Simulation summary

crystal & symmetry & case & functional & remark & result & lab value \\
\hline
monoclinic Ba6Bi2SbN & #14 & - & r²SCAN+rVV10 & - & formation energy -1.04 eV per atom & - \\
hexagonal SrCa2Zn6 & #191 & - & r2SCAN & - & shear modulus 19.6 GPa; Young's modulus 51.0 GPa; Poisson ratio 0.30; density 4.56 g/cm³; hydrostatic bulk modulus 40.5 GPa; universal anisotropy index 0.47 & - \\
BiOF(001) (P4/nmm) with a BaS(100) (Fm-3m) overlayer & - & - & r²SCAN+rVV10 with HSE06 band edges & - & valence offset (film less substrate) 2.04 eV & - \\
tetragonal PdAuIn & #107 & -1.5% axial strain in the [001] direction & r²SCAN-L & - & density of states within about 0.2 eV of the Fermi level 0.367 states/eV per atom; mean Fermi velocity 10.29 10⁵ m/s; energy relative to the unstrained cell 1.147 meV/atom; uniaxial stress, positive in tension -0.859 GPa & - \\
(10-1) double perovskite Y2NiMnO6 surface & - & O-terminated, with O and O beneath, from the bulk band edges & HSE06 & - & surface ionization energy 6.57 eV & - \\
hexagonal YNi2Ga & #194 & - & r2SCAN & - & volume 16.3 Å³ per atom & - \\
monoclinic Zr3Au2Al4 & #12 & - & r2SCAN & - & mean interband ε2 from 800 to 2500 nm 30 & - \\
BaLa2SnO6 & R3 & +3% uniaxial strain along [0001], other dimensions held & PBEsol & - & static dielectric constant 20.9 & - \\
(0001) trigonal NiPd3 surface & #164 & - & r2SCAN & - & surface energy 1.32 J/m² & - \\
Fd-3m HfW2(100) on P63mc BeO(10-10), fit 3 & - & - & r²SCAN+rVV10 with HSE06 band edges & this method failed a lab check: a barrier's change between two metals on one substrate & electron barrier 4.46 eV; hole barrier 5.13 eV & - \\
Magnéli phase V3O5 & #13 & - & HSE06 & - & computed band gap 1.92 eV & optical gap 0.62 eV (298 K) \\
orthorhombic NbPtGe & #62 & - & r2SCAN & - & shear modulus 57.1 GPa; Young's modulus 157 GPa; Poisson ratio 0.37; density 12.5 g/cm³; hydrostatic bulk modulus 203 GPa; universal anisotropy index 0.48 & - \\
monoclinic PdGeO4 & #12 & electrons & HSE06 + spin-orbit coupling & - & Seebeck coefficient at 300 K (doping 1e+18 per cm³) -604 μV/K; Seebeck coefficient at 300 K (doping 1e+19 per cm³) -406 μV/K; Seebeck coefficient at 300 K (doping 1e+20 per cm³) -211 μV/K; Seebeck coefficient at 300 K (doping 1e+21 per cm³) -48 μV/K & - \\
CaPt5 & P6/mmm & (10-11) surface, ending in Pt over CaPt2 & r2SCAN & - & work function 4.66 eV & - \\
rhombohedral Ba2AlTe3O12 & #166 & - & r2SCAN & - & nearest neighbours (Al–O) 1.89 Å; nearest neighbours (Te–O) 1.89 Å; nearest neighbours (Ba–O) 2.89 Å & - \\
orthorhombic ZnAs & - & As vacancy defect (VAs) & r²SCAN with HSE06 band edges & - & zero phonon line (electron capture at charge -2) 0.45 eV; relaxation energy (electron capture at charge -2) 0.16 eV; mean phonon energy (electron capture at charge -2) 19 meV; lower bound on the Huang Rhys factor (electron capture at charge -2) 8.8; classical barrier to nonradiative capture (electron capture at charge -2) 0.13 eV; emission peak if radiative (electron capture at charge -2) 0.29 eV & - \\
LaScCu3Ni & P3m1 & - & BEEF-vdW & - & formation energy -0.27 eV per atom & - \\
epsilon-HfH2 & #139 & - & r2SCAN & metallic, and in good metals electrons carry most of the heat & electronic thermal conductivity by Wiedemann Franz at 300 K 54 W/(m K); bulk over shear modulus 6.30; longitudinal sound speed 4.01 km/s; transverse sound speed 1.45 km/s; mean sound speed 1.65 km/s; Debye temperature 240 K; minimum lattice thermal conductivity 0.92 W/(m K) & - \\
trigonal BaSnTeO6 & #149 & temperature: 300 & r2SCAN & - & lattice thermal conductivity in its best direction at 300 K by the Boltzmann equation in r2SCAN 8.06 W/(m K); mean lattice thermal conductivity with one isotope of each element at 300 K by the Boltzmann equation in r2SCAN 6.73 W/(m K); share of the heat-carrying phonons' scattering that is by four-phonon collisions at 300 K by the Boltzmann equation in r2SCAN 6.1 %; free path beyond which half of the heat is carried at 300 K by the Boltzmann equation in r2SCAN 27.6 nm; lattice thermal conductivity along a at 300 K by the Boltzmann equation in r2SCAN 8.06 W/(m K); lattice thermal conductivity along b at 300 K by the Boltzmann equation in r2SCAN 8.06 W/(m K) & - \\
Li2CdSiO4 & Pmn21 & electrons & r²SCAN + spin-orbit coupling & - & Seebeck coefficient at 900 K (doping 1e+18 per cm³) -530 μV/K; Seebeck coefficient at 900 K (doping 1e+19 per cm³) -334 μV/K; Seebeck coefficient at 900 K (doping 1e+20 per cm³) -153 μV/K & - \\
tetragonal Ti3Mn2Pt & #123 & - & r2SCAN & - & shear modulus 83.3 GPa; Young's modulus 219 GPa; Poisson ratio 0.32; density 8.97 g/cm³; hydrostatic bulk modulus 201 GPa; universal anisotropy index 0.43 & - \\
monoclinic Cs2Hg2Br2I3Cl & #6 & +1.6% axial strain in the [001] direction & RS-DDH & doubtful: the cell may not be fully relaxed & computed smallest direct gap 4.069 eV & - \\
tetragonal K4CuV5O15Cl & #75 & - & r²SCAN and HSE06 & - & highest polar longitudinal frequency 1060 cm-1 & - \\
orthorhombic Hf2TiRh5 & #55 & - & r2SCAN & - & absorption of a small sphere in water (400 to 700 nm) 11 μm²/μm³; absorption of a small sphere in water (700 to 1350 nm) 4.5 μm²/μm³ & - \\
Ag2Au6GeSb & C2 & - & PET-OMAD-S (machine-learned potential) & - & volume 17.7 Å³ per atom & - \\
RbK3H4 & Pm-3m & - & r2SCAN & - & nearest neighbours (K–H) 2.88 Å; nearest neighbours (Rb–H) 2.88 Å & - \\
tetragonal YMn2Si2 & #139 & - & r2SCAN & - & mean phonon frequency (Y) 154 cm-1; mean phonon frequency (Mn) 230 cm-1; mean phonon frequency (Si) 314 cm-1 & - \\
Cd(0001) (P63/mmc)/Pr(0001) (P63/mmc) interface & - & - & r²SCAN+rVV10 & - & work of separation 1.66 J/m²; shortest distance across 3.08 Å; contact potential 0.471 eV & - \\
monoclinic Rb2KCeBr6 & #14 & - & HSE06 & - & computed band gap 4.85 eV & - \\
ZnBeSe2 & Pna21 & - & r2SCAN & - & electron Frohlich coupling 0.435; electron polaron binding 18 meV; electron polaron mass 0.22 m_e; hole Frohlich coupling 0.848; hole polaron binding 34 meV; hole polaron mass 0.98 m_e & - \\
orthorhombic SnGaCl5 & #71 & - & PBEsol & - & formation energy -0.99 eV per atom & - \\
NiAs2O4 & P42/mbc & - & HSE06 & - & sizes of the largest moments within atomic spheres (Ni) 1.71 μB & - \\